At the r2SCAN+U level, trigonal NiBi2O6 (P312, trigonal) shows a shear modulus of 58 GPa and a Young's modulus of 152 GPa. At the r²SCAN level, Mg2ZrIn3 (Cmmm) shows a shear modulus of 43 GPa and a Young's modulus of 107 GPa. At the r²SCAN level, tetragonal Nb2ZrHfSi2 (I4mm, tetragonal) shows a shear modulus of 66.6 GPa, a Young's modulus of 175 GPa, a Poisson ratio of 0.32, a density of 7.91 g/cm³, a hydrostatic bulk modulus of 159 GPa and a universal anisotropy index of 5.7. According to r2SCAN+U, rhombohedral Fe4NiMgO8 (R3m, rhombohedral) has a shear modulus of 73.7 GPa, a Young's modulus of 195 GPa, a Poisson ratio of 0.32, a density of 4.84 g/cm³, a hydrostatic bulk modulus of 183 GPa and a universal anisotropy index of 0.40. At the r2SCAN+rVV10 level, monoclinic Bi4Sr5Ba (C2/m, monoclinic) shows a shear modulus of 13.7 GPa, a Young's modulus of 35.1 GPa, a Poisson ratio of 0.28, a density of 5.68 g/cm³, a hydrostatic bulk modulus of 25.5 GPa and a universal anisotropy index of 1.8. At the r²SCAN level, SrAu2 (Imma) shows a shear modulus of 20.5 GPa, a Young's modulus of 55.0 GPa, a Poisson ratio of 0.34, a density of 10.8 g/cm³, a hydrostatic bulk modulus of 53.1 GPa and a universal anisotropy index of 0.62. According to r²SCAN, orthorhombic MgSc8 (Fmmm, orthorhombic) has a shear modulus of 26.1 GPa, a Young's modulus of 67.4 GPa, a Poisson ratio of 0.29, a density of 2.85 g/cm³, a hydrostatic bulk modulus of 53.6 GPa and a universal anisotropy index of 3.3. At the r²SCAN level, hexagonal IrRhTa (P63/mmc, hexagonal) shows a shear modulus of 110 GPa, a Young's modulus of 293 GPa, a Poisson ratio of 0.34, a density of 17.4 g/cm³, a hydrostatic bulk modulus of 297 GPa and a universal anisotropy index of 0.55. At the r²SCAN level, orthorhombic RhCuCa2N2 (Pmmm, orthorhombic) shows a shear modulus of 52.6 GPa, a Young's modulus of 136 GPa, a Poisson ratio of 0.29, a density of 4.82 g/cm³, a hydrostatic bulk modulus of 97.9 GPa and a universal anisotropy index of 2.0. At the r²SCAN level, rhombohedral Sc8CO3S3 (R-3m, rhombohedral) shows a shear modulus of 84.8 GPa, a Young's modulus of 207 GPa, a Poisson ratio of 0.22, a density of 3.84 g/cm³, a hydrostatic bulk modulus of 125 GPa and a universal anisotropy index of 0.04. At the r²SCAN level, tetragonal Sn2RhMgLa (P4/nmm, tetragonal) shows a shear modulus of 33.6 GPa, a Young's modulus of 88.0 GPa, a Poisson ratio of 0.31, a density of 6.90 g/cm³, a hydrostatic bulk modulus of 76.9 GPa and a universal anisotropy index of 0.18. According to r²SCAN, monoclinic NbTa2C2 (C2/c, monoclinic) has a shear modulus of 142 GPa and a Young's modulus of 359 GPa. According to r²SCAN, tetragonal AlMg4Ca5 (P4/mmm, tetragonal) has a shear modulus of 17.4 GPa, a Young's modulus of 43.4 GPa, a Poisson ratio of 0.25, a density of 1.79 g/cm³, a hydrostatic bulk modulus of 28.7 GPa and a universal anisotropy index of 3.5. At the r²SCAN level, tetragonal Cu5ZrSc4 (P4/mmm, tetragonal) shows a shear modulus of 42.6 GPa, a Young's modulus of 112 GPa, a Poisson ratio of 0.31, a density of 5.75 g/cm³, a hydrostatic bulk modulus of 101 GPa and a universal anisotropy index of 0.11. At the r²SCAN level, orthorhombic ZnNi2Nb (Pmmn, orthorhombic) shows a shear modulus of 45.0 GPa, a Young's modulus of 125 GPa, a Poisson ratio of 0.39, a density of 8.87 g/cm³, a hydrostatic bulk modulus of 192 GPa and a universal anisotropy index of 3.7. At the r²SCAN level, triclinic Pt2O3F2 (P-1, triclinic) shows a shear modulus of 52.9 GPa, a Young's modulus of 140 GPa, a Poisson ratio of 0.33, a density of 10 g/cm³, a hydrostatic bulk modulus of 132 GPa and a universal anisotropy index of 1.5. In experiments on Al10V (Fd-3m), the density is 2.79 g/cm³ (pycnometric). At the r²SCAN level, cubic Al10V (Fd-3m, cubic) shows a shear modulus of 52.0 GPa, a Young's modulus of 132 GPa, a Poisson ratio of 0.27, a density of 2.89 g/cm³, a hydrostatic bulk modulus of 96.1 GPa and a universal anisotropy index of 0.81. At the r²SCAN level, rhombohedral Au4PdY (R3m, rhombohedral) shows a shear modulus of 31.8 GPa, a Young's modulus of 88.3 GPa, a Poisson ratio of 0.39, a density of 14.4 g/cm³, a hydrostatic bulk modulus of 133 GPa and a universal anisotropy index of 1.8. According to r2SCAN+rVV10, monoclinic C8H12Br4 (P21/c, monoclinic) has a shear modulus of 5.9 GPa, a Young's modulus of 15.2 GPa, a Poisson ratio of 0.30, a density of 2.52 g/cm³, a hydrostatic bulk modulus of 12.2 GPa and a universal anisotropy index of 3.7. At the r²SCAN level, hexagonal AuZr2Hf2C3 (P63/mmc, hexagonal) shows a shear modulus of 92 GPa and a Young's modulus of 239 GPa. According to r²SCAN, cubic NiCo3Fe4 (Im-3m, cubic) has a shear modulus of 89 GPa and a Young's modulus of 231 GPa. At the r²SCAN level, orthorhombic Co2SmP2 (Pnma, orthorhombic) shows a shear modulus of 73 GPa and a Young's modulus of 190 GPa. According to r²SCAN, rhombohedral La3Ge5 (R32, rhombohedral) has a shear modulus of 48 GPa and a Young's modulus of 117 GPa. At the r2SCAN+rVV10 level, Ag2In2Te3Se (C2) shows a shear modulus of 13 GPa and a Young's modulus of 37 GPa.